DFT results

Compound & Symmetry & Method & Result \\
\hline
Ag$_{6}$CaGa$_{2}$ & P4/mmm, #123 & r2SCAN & PDOS(E$_{F}$) of calcium 3d orbitals per eV per atom of Ca 0.38; PDOS(E$_{F}$) of silver 4d orbitals per eV per atom of Ag 0.048; PDOS(E$_{F}$) of gallium 4s orbitals per eV per atom of Ga 0.061; PDOS(E$_{F}$) of gallium 4p orbitals per eV per atom of Ga 0.55 \\
Y2Au4Al & R-3m & r2SCAN & PDOS(E$_{F}$) of yttrium 4d orbitals per eV per atom of Y 0.72; PDOS(E$_{F}$) of gold 5d orbitals per eV per atom of Au 0.060; PDOS(E$_{F}$) of aluminum 3p orbitals per eV per atom of Al 0.42 \\
BaCuNiSi & P6$_{3}$mc, #186 & r2SCAN & PDOS(E$_{F}$) of barium 5d orbitals per eV per atom of Ba 0.52; PDOS(E$_{F}$) of nickel 3d orbitals per eV per atom of Ni 0.59; PDOS(E$_{F}$) of copper 3d orbitals per eV per atom of Cu 0.12; PDOS(E$_{F}$) of silicon 3p orbitals per eV per atom of Si 0.44 \\
Ba2BiSb & Amm2 & r²SCAN+rVV10 & PDOS(E$_{F}$) of barium 5d orbitals per eV per atom of Ba 0.13; PDOS(E$_{F}$) of bismuth 6s orbitals per eV per atom of Bi 0.031; PDOS(E$_{F}$) of bismuth 6p orbitals per eV per atom of Bi 0.45; PDOS(E$_{F}$) of antimony 5s orbitals per eV per atom of Sb 0.013; PDOS(E$_{F}$) of antimony 5p orbitals per eV per atom of Sb 0.21 \\
IrMoZr$_{2}$ & Fm$\bar{3}$m, #225 & r2SCAN & PDOS(E$_{F}$) of zirconium 4d orbitals per eV per atom of Zr 0.38; PDOS(E$_{F}$) of molybdenum 4d orbitals per eV per atom of Mo 1.61; PDOS(E$_{F}$) of iridium 5d orbitals per eV per atom of Ir 0.52 \\
Mn$_{12}$P$_{7}$V$_{2}$ & P$\bar{6}$, #174 & r2SCAN & PDOS(E$_{F}$) of vanadium 3d orbitals per eV per atom of V 0.72; PDOS(E$_{F}$) of manganese 3d orbitals per eV per atom of Mn 0.38; PDOS(E$_{F}$) of phosphorus 3p orbitals per eV per atom of P 0.057 \\
AsLa$_{8}$Sb$_{4}$Te$_{3}$ & R$\bar{3}$m, #166 & r²SCAN+rVV10 & PDOS(E$_{F}$) of lanthanum 5d orbitals per eV per atom of La 0.59; PDOS(E$_{F}$) of lanthanum 4f orbitals per eV per atom of La 0.097; PDOS(E$_{F}$) of antimony 5s orbitals per eV per atom of Sb 0.002; PDOS(E$_{F}$) of antimony 5p orbitals per eV per atom of Sb 0.085; PDOS(E$_{F}$) of arsenic 4s orbitals per eV per atom of As 0.002; PDOS(E$_{F}$) of arsenic 4p orbitals per eV per atom of As 0.074 \\
Al$_{2}$CoTi$_{8}$ & Immm, #71 & r2SCAN & PDOS(E$_{F}$) of titanium 3d orbitals per eV per atom of Ti 0.80; PDOS(E$_{F}$) of cobalt 3d orbitals per eV per atom of Co 0.45; PDOS(E$_{F}$) of aluminum 3p orbitals per eV per atom of Al 0.19 \\
V2CrPd9 & P4/mmm & r2SCAN & PDOS(E$_{F}$) of vanadium 3d orbitals per eV per atom of V 1.65; PDOS(E$_{F}$) of chromium 3d orbitals per eV per atom of Cr 0.90; PDOS(E$_{F}$) of palladium 4d orbitals per eV per atom of Pd 0.57 \\
IrPd$_{4}$Ti$_{5}$ & P4/mmm, #123 & r2SCAN & PDOS(E$_{F}$) of titanium 3d orbitals per eV per atom of Ti 1.20; PDOS(E$_{F}$) of iridium 5d orbitals per eV per atom of Ir 0.27; PDOS(E$_{F}$) of palladium 4d orbitals per eV per atom of Pd 0.25 \\
Ge$_{6}$Ho$_{4}$Rh$_{7}$ & Im$\bar{3}$m, #229 & r2SCAN & PDOS(E$_{F}$) of holmium 5d orbitals per eV per atom of Ho 0.54; PDOS(E$_{F}$) of rhodium 4d orbitals per eV per atom of Rh 0.47; PDOS(E$_{F}$) of germanium 4s orbitals per eV per atom of Ge 0.032; PDOS(E$_{F}$) of germanium 4p orbitals per eV per atom of Ge 0.34 \\
AsCu$_{2}$P$_{3}$Si$_{2}$ & C2, #5 & r2SCAN & PDOS(E$_{F}$) of copper 3d orbitals per eV per atom of Cu 0.42; PDOS(E$_{F}$) of silicon 3p orbitals per eV per atom of Si 0.12; PDOS(E$_{F}$) of arsenic 4s orbitals per eV per atom of As 0.040; PDOS(E$_{F}$) of arsenic 4p orbitals per eV per atom of As 0.81; PDOS(E$_{F}$) of phosphorus 3p orbitals per eV per atom of P 0.62 \\
Ag$_{5}$AuIn$_{2}$ & Pbam, #55 & r2SCAN & PDOS(E$_{F}$) of silver 4d orbitals per eV per atom of Ag 0.045; PDOS(E$_{F}$) of gold 5d orbitals per eV per atom of Au 0.073; PDOS(E$_{F}$) of indium 5s orbitals per eV per atom of In 0.11; PDOS(E$_{F}$) of indium 5p orbitals per eV per atom of In 0.51 \\
Ir3B2 & Fdd2 & r2SCAN & PDOS(E$_{F}$) of iridium 5d orbitals per eV per atom of Ir 0.81; PDOS(E$_{F}$) of boron 2p orbitals per eV per atom of B 0.10 \\
Sc4PtSnO & Cmcm & r2SCAN & PDOS(E$_{F}$) of scandium 3d orbitals per eV per atom of Sc 0.65; PDOS(E$_{F}$) of platinum 5d orbitals per eV per atom of Pt 0.12; PDOS(E$_{F}$) of tin 5s orbitals per eV per atom of Sn 0.004; PDOS(E$_{F}$) of tin 5p orbitals per eV per atom of Sn 0.094; PDOS(E$_{F}$) of oxygen 2p orbitals per eV per atom of O 0.026 \\
LaMg$_{4}$Sr$_{3}$ & P4/mmm, #123 & r2SCAN & PDOS(E$_{F}$) of strontium 4d orbitals per eV per atom of Sr 0.97; PDOS(E$_{F}$) of lanthanum 5d orbitals per eV per atom of La 1.15; PDOS(E$_{F}$) of lanthanum 4f orbitals per eV per atom of La 0.15 \\